Computed values

r2SCAN+rVV10 gives the AlGa2AsTe3 (310) surface (No. 8) a γ_surf of 0.6 J/m2.
GGA-PBEsol predicts that the Al2ZnAu8 (100) surface (No. 2) (9.0 Å film) (remark: doubtful: the cells may differ in a second way, such as a distortion that only some of them made, so their differences needn't come from the stated change) has a γ_surf of 1.0 J/m2.